Computed values

HSE06 predicts that Pu2SOF2 [P-4m2] (remark: another spin order may be lower) has a magnetic moment of 10.00 μB/formula unit.
r2SCAN-L gives CsCo2S2 [I4/mmm] (remark: other calculations of this phase find no net moment) a magnetic moment of 1.76 μB/formula unit.
r2SCAN+U gives bismuth vanadium oxide (Bi2VO5) [I4mm] a magnetic moment of 0.00 μB/formula unit.
r2SCAN predicts that manganese chromium boride (MnCrB4) [P6/mmm] has a magnetic moment of 4.75 μB/formula unit.
HSE06 predicts that cesium hexafluorotitanate [Fm-3m] has a magnetic moment of 0.00 μB/formula unit.
r2SCAN+U gives CaCr3(P2O7)2 [P2_1/c] a magnetic moment of 0.00 μB/formula unit.
B3LYP gives CaGe3Se4 [R3m] a magnetic moment of 0.00 μB/formula unit.
r2SCAN gives yttrium platinum phosphide (Y2PtP) [P6_3/mmc] a magnetic moment of 0.00 μB/formula unit.
r2SCAN+rVV10 gives BaGaGeH [P3m1] a magnetic moment of 0.00 μB/formula unit.
r2SCAN+rVV10 predicts that mercury zinc oxide (HgZn3O4) [I-4m2] has a magnetic moment of 0.00 μB/formula unit.
r2SCAN gives PbLaO [P4/nmm] a magnetic moment of 0.00 μB/formula unit.
r2SCAN gives manganese cadmium oxide (MnCd3O4) [Pm-3m] (remark: not the ground state) a magnetic moment of 4.99 μB/formula unit.
r2SCAN predicts that CeIrSi [P213] (remark: the magnetic order is undecided) has a magnetic moment of 0.00 μB/formula unit.
PBEsol predicts that intermetallic Ni6CoAl [P4/mmm] has a magnetic moment of 3.85 μB/formula unit.
r2SCAN gives lithium europium yttrium fluoride (LiEuYF6) [P312] (remark: the magnetic order is undecided) a magnetic moment of 7.00 μB/formula unit.
r2SCAN gives intermetallic FePd5Pt2 [Pbam] a magnetic moment of 5.79 μB/formula unit.
SCAN gives intermetallic Eu2HgCd [I4/mmm] (remark: another spin order may be lower) a magnetic moment of 14.3 μB/formula unit.
r2SCAN+U predicts that Cu2ZnMn(AsO4)2 [Pmma] has a magnetic moment of 0.00 μB/formula unit.
r2SCAN gives PrZn3WN5 [Ima2] (remark: 4f moments left out) a magnetic moment of 0.00 μB/formula unit.
r2SCAN+rVV10 predicts that barium antimonide (BaSb) [P-62m] has a magnetic moment of 0.00 μB/formula unit.
rev-vdW-DF2 gives NbSe5 [C2/m] a magnetic moment of 0.00 μB/formula unit.
HSE06 predicts that lithium strontium telluride (Li2SrTe2) [P-3m1] has a magnetic moment of 0.00 μB/formula unit.
LDA predicts that niobium vanadium sulfide (NbV3S8) [C2/m] (remark: another spin order may be lower) has a magnetic moment of 1.94 μB/formula unit.
r2SCAN predicts that CsGeSb [Pnma] has a magnetic moment of 0.00 μB/formula unit.
LDA predicts that manganese rhodium boride (Mn2RhB2) [Cmmm] (remark: another spin order may be lower) has a magnetic moment of 5.03 μB/formula unit.
r2SCAN gives Zr7TiNi7As8H [Pm] a magnetic moment of 0.00 μB/formula unit.
r2SCAN gives CsUIrO6 [Imma] a magnetic moment of 0.00 μB/formula unit.
r2SCAN+rVV10 gives BiSc2SbO8 [Cm] a magnetic moment of 0.00 μB/formula unit.
r2SCAN+rVV10 predicts that gallium tin telluride (Ga2SnTe) [I-42d] has a magnetic moment of 0.00 μB/formula unit.
PBEsol predicts that Zr3B4C [R-3m] has a magnetic moment of 0.00 μB/formula unit.
r2SCAN gives Cr2B [Fddd] a magnetic moment of 0.00 μB/formula unit.
r2SCAN+rVV10 gives CsSrMn3As3 [P4/nmm] a magnetic moment of 0.00 μB/formula unit.